DFT results

VGa3O7 (No. 160); r2SCAN; largest Pockels coefficient: 4.62 pm/V; largest n3r: 35.3 pm/V; largest n3r over the permittivity along the field: 4.17 pm/V
WZn2MgO6 (No. 146); r2SCAN; largest Pockels coefficient: 13.9 pm/V; largest n3r: 136 pm/V; largest n3r over the permittivity along the field: 3.87 pm/V
4H-SnS2; r²SCAN and r²SCAN+rVV10; largest Pockels coefficient: 1.30 pm/V; largest n3r: 19.9 pm/V; largest n3r over the permittivity along the field: 2.60 pm/V
InSbSe (No. 6); r²SCAN and r²SCAN+rVV10; largest Pockels coefficient: 3.70 pm/V; largest n3r: 74.2 pm/V; largest n3r over the permittivity along the field: 8.85 pm/V